We ran r²SCAN on orthorhombic Ba$_2$Pd$_3$Ge$_5$ (Ibam) and found that its unit cell volume is 850.4 Å³, its number of atoms in the cell is 40 and its volume per atom is 21.26 Å³.
When monoclinic Mg$_4$Pd$_6$SnPb (C2/m) is calculated with GGA-PBEsol, the unit cell volume (Z = 2) is 395.6 Å³ and the volume per atom is 16.49 Å³.
When tetragonal RbGaO$_2$ (I$\bar{4}$2d) is calculated with AM05, the unit cell volume (16 atoms) is 262.5 Å³ and the volume per atom is 16.40 Å³.
We ran HSE on orthorhombic Mn$_3$Ni$_2$ (Immm) (remark: doubtful) and found that its unit cell volume (Z = 2) is 146.4 Å³ and its volume per atom is 14.64 Å³.
When cubic Ba$_2$ScZrSe$_6$ (Fm$\bar{3}$m) is calculated with r2SCAN+rVV10, the unit cell volume is 1137 Å³ and the number of atoms in the cell is 40.
We ran PBEsol+D3(BJ)-ATM on monoclinic CaOF (C2/m) and found that its unit cell volume (Z = 4) is 151.6 Å³ and its volume per atom is 12.63 Å³.
When trigonal Ba$_3$FeSn$_2$O$_9$ (P$\bar{3}$m1) is calculated with GGA-PBEsol, the unit cell volume is 201.0 Å³ and the number of formula units Z is 1.
When SmThMg2 (Fm-3m) is calculated with r²SCAN, the unit cell volume is 453.8 Å³ and the number of atoms in the cell is 16.
We ran PET-OMat-S (machine-learned potential) on 3C-GeC and found that its unit cell volume (8 atoms) is 97.52 Å³.
We ran r2SCAN+U+rVV10 on orthorhombic FeBr$_2$F (Immm) and found that its unit cell volume is 178.0 Å³ and its number of atoms in the cell is 8.
We ran r²SCAN on cubic MgNi$_4$Cu (F$\bar{4}$3m) and found that its unit cell volume is 288.5 Å³ and its number of formula units Z is 4.
We ran r2SCAN+rVV10 on monoclinic Ca$_2$PaPuAs$_4$ (P2/m) and found that its unit cell volume is 206.9 Å³, its number of atoms in the cell is 8 and its volume per atom is 25.86 Å³.
We ran PET-OMat-S (machine-learned potential) on rhombohedral PbSn$_4$S$_5$ (R$\bar{3}$m) and found that its unit cell volume (hexagonal axes, Z = 3) is 761.9 Å³.
When tetragonal LuRuIrGa$_2$ (I$\bar{4}$m2) is calculated with PET-OMat-S (machine-learned potential), the unit cell volume is 178.6 Å³, the number of atoms in the cell is 10 and the volume per atom is 17.86 Å³.
We ran GGA-PBEsol on orthorhombic Ba$_2$MgBi$_2$ (Cmc2$_1$) and found that its unit cell volume (Z = 4) is 777.5 Å³.
We ran r²SCAN on hexagonal ScAuSi (P$\bar{6}$m2) and found that its unit cell volume is 106.0 Å³ and its number of atoms in the cell is 6.
We ran r2SCAN+U on monoclinic MnBr$_2$ (C2/m) and found that its unit cell volume is 831.9 Å³ and its number of formula units Z is 10.
We ran GGA-PBEsol on trigonal Ba$_3$Sr$_2$Nb$_4$O$_{15}$ (P3m1) and found that its unit cell volume (Z = 1) is 328.9 Å³ and its volume per atom is 13.70 Å³.
When tetragonal Ta$_3$In (P4/mmm) is calculated with r²SCAN, the unit cell volume (4 atoms) is 74.84 Å³.
When t-ZrO$_2$ is calculated with SCAN, the unit cell volume is 67.56 Å³, the number of atoms in the cell is 6 and the volume per atom is 11.26 Å³.
When monoclinic C$_{10}$H$_{18}$F$_6$N$_4$Si (P2$_1$/c) is calculated with r2SCAN+rVV10, the unit cell volume (78 atoms) is 654.4 Å³.
When FeIr4Zn2Sn (P4/mmm) is calculated with DFT-LDA, the unit cell volume (Z = 1) is 110.6 Å³.
When tetragonal Fe$_2$Ni$_9$Si (P4/mmm) is calculated with rVV10, the unit cell volume is 134.0 Å³ and the number of formula units Z is 1.
We ran PET-MAD-S 1.6 (machine-learned potential) on orthorhombic Sc$_3$CoC$_4$ (Immm) and found that its unit cell volume is 176.2 Å³ and its number of atoms in the cell is 16.